DFT results

crystal; symmetry; case; functional; result
PbZr3O4F6; Fm-3m, #225; -; r2SCAN; "isochoric heat capacity (50 K) 42 J/(mol K); isochoric heat capacity (100 K) 118 J/(mol K); isochoric heat capacity (200 K) 230 J/(mol K); isochoric heat capacity (298 K) 281 J/(mol K); isochoric heat capacity (600 K) 329 J/(mol K); isochoric heat capacity (1000 K) 342 J/(mol K)"
Ru2Ni3Cu2; R-3m, #166; -; PBEsol+DMFT; electronic heat capacity coefficient γ 55.482 mJ/(mol K²)
Y2Cu6Zn; P-3m1, #164; -; r2SCAN; "energy above hull 60 meV/atom; cohesive energy 3.86 eV/atom; states at Fermi level 0.49 per eV per atom; unenhanced Sommerfeld coefficient 10.35 mJ/(mol K²); density 7.31 g/cm³"
SrMg3; R-3m, #166; -; r2SCAN; "energy above hull 11 meV/atom; cohesive energy 1.81 eV/atom; states at Fermi level 0.65 per eV per atom; unenhanced Sommerfeld coefficient 6.08 mJ/(mol K²); density 2.25 g/cm³"
CaRh3Ge6; Cmcm; -; r2SCAN; "energy above hull 113 meV/atom; cohesive energy 4.60 eV/atom; states at Fermi level 0.32 per eV per atom; unenhanced Sommerfeld coefficient 7.5 mJ/(mol K²); density 7.17 g/cm³"
Sr2ZnAs2; P-6m2, #187; -; r²SCAN+rVV10; "energy above hull 160 meV/atom; cohesive energy 3.34 eV/atom; states at Fermi level 0.11 per eV per atom; unenhanced Sommerfeld coefficient 1.30 mJ/(mol K²); density 4.77 g/cm³"
Cu2ZnGeSe2S2; Fmm2, #42; -; r2SCAN; "isochoric heat capacity (50 K) 59.2 J/(mol K); isochoric heat capacity (100 K) 119.2 J/(mol K); isochoric heat capacity (200 K) 169.6 J/(mol K); isochoric heat capacity (298 K) 184.8 J/(mol K); isochoric heat capacity (600 K) 196.0 J/(mol K); isochoric heat capacity (1000 K) 198.4 J/(mol K)"
betaII-lithium manganese orthosilicate (Li2MnSiO4); -; -; r²SCAN+U; "isochoric heat capacity (50 K) 12.8 J/(mol K); isochoric heat capacity (100 K) 42.4 J/(mol K); isochoric heat capacity (200 K) 100.8 J/(mol K); isochoric heat capacity (298 K) 136.0 J/(mol K); isochoric heat capacity (600 K) 178.4 J/(mol K); isochoric heat capacity (1000 K) 191.2 J/(mol K)"
YPt5Al2; I4/mmm; -; r2SCAN; "isochoric heat capacity (50 K) 71.2 J/(mol K); isochoric heat capacity (100 K) 131.2 J/(mol K); isochoric heat capacity (200 K) 174.4 J/(mol K); isochoric heat capacity (298 K) 187.2 J/(mol K); isochoric heat capacity (600 K) 196.0 J/(mol K); isochoric heat capacity (1000 K) 198.4 J/(mol K)"
Ag4Zn; I4/m; -; PBEsol, quasi-harmonic to first order, at constant pressure, with the electrons' part, if any; heat capacity at constant pressure at 300 K by PBEsol 128.0 J/(mol K)
B2 RhZn; -; -; r²SCAN, harmonic, at constant volume; harmonic heat capacity at 298 K by r2SCAN 47.0 J/(mol K)
Y3Ni2Zn; P4/mmm, #123; -; r2SCAN; "energy above hull 42 meV/atom; cohesive energy 4.19 eV/atom; states at Fermi level 0.69 per eV per atom; unenhanced Sommerfeld coefficient 9.78 mJ/(mol K²); density 6.15 g/cm³"
Mg2Ni3Sn; R-3m, #166; -; r2SCAN; "energy above hull 33 meV/atom; cohesive energy 3.64 eV/atom; states at Fermi level 0.44 per eV per atom; unenhanced Sommerfeld coefficient 6.18 mJ/(mol K²); density 6.34 g/cm³; formation energy with spin-orbit coupling -0.196 eV/atom"
Hf3Cr2Ga6; Pmmn, #59; -; r2SCAN; "energy above hull 0.0 meV/atom; cohesive energy 4.33 eV/atom; states at Fermi level 0.49 per eV per atom; unenhanced Sommerfeld coefficient 12.6 mJ/(mol K²); density 9.58 g/cm³; formation energy with spin-orbit coupling -0.416 eV/atom"
CaPdAu2; R-3m, #166; -; r2SCAN; "energy above hull 27 meV/atom; cohesive energy 3.89 eV/atom; states at Fermi level 0.29 per eV per atom; unenhanced Sommerfeld coefficient 2.76 mJ/(mol K²); density 11.25 g/cm³; formation energy with spin-orbit coupling -0.647 eV/atom"
LaMn4Al8; I4/mmm, #139; -; r2SCAN; "specific heat at 300 K 0.527 J/(g K); electrons part of heat capacity 4 J/(mol K)"
AgNi2VS4; P-42m, #111; uniaxially strained by +2.4% along [110], zero transverse strain; PBEsol+DMFT; electronic heat capacity coefficient γ 60.944 mJ/(mol K²)
Ti12AuGa3; Pmmm; -; r2SCAN; "energy above hull 0.0 meV/atom; cohesive energy 4.62 eV/atom; states at Fermi level 0.65 per eV per atom; unenhanced Sommerfeld coefficient 24.3 mJ/(mol K²); density 6.26 g/cm³; formation energy with spin-orbit coupling -0.368 eV/atom"
zinc diselenite (ZnSe2O5); Pbcn, #60; -; r2SCAN; "vibrational entropy (50 K) 15.2 J/(mol K); vibrational entropy (100 K) 52.8 J/(mol K); vibrational entropy (200 K) 124.0 J/(mol K); vibrational entropy (298 K) 180.8 J/(mol K); vibrational entropy (600 K) 300.8 J/(mol K); vibrational entropy (1000 K) 397.6 J/(mol K)"
Ba3W2O9; R-3c, #167; -; r2SCAN; "isochoric heat capacity (50 K) 80 J/(mol K); isochoric heat capacity (100 K) 150 J/(mol K); isochoric heat capacity (200 K) 231 J/(mol K); isochoric heat capacity (298 K) 276 J/(mol K); isochoric heat capacity (600 K) 325 J/(mol K); isochoric heat capacity (1000 K) 340 J/(mol K)"
Fe3Co4Si; I4/mmm, #139; -; r²SCAN, harmonic; "ratio of the lowest phonon gap's upper edge to its lower (1 if there is no gap) by r2SCAN 1; zero-point energy by r2SCAN 45.2 meV per atom; vibrational entropy at 298 K by r2SCAN 186.4 J/(mol K)"
Ba5Ga2Al3Sn; P-6m2, #187; -; r2SCAN; "energy above hull 0.0 meV/atom; cohesive energy 3.26 eV/atom; states at Fermi level 0.23 per eV per atom; unenhanced Sommerfeld coefficient 5.9 mJ/(mol K²); density 4.90 g/cm³; formation energy with spin-orbit coupling -0.538 eV/atom"
Pd7Li; Fm-3m; -; PBEsol+DMFT; electronic heat capacity coefficient γ 36.240 mJ/(mol K²)
Hf6In2N; Fm-3m, #225; -; r2SCAN; "energy above hull 71 meV/atom; cohesive energy 5.85 eV/atom; states at Fermi level 0.99 per eV per atom; unenhanced Sommerfeld coefficient 21.06 mJ/(mol K²); density 12.45 g/cm³; formation energy with spin-orbit coupling -0.548 eV/atom"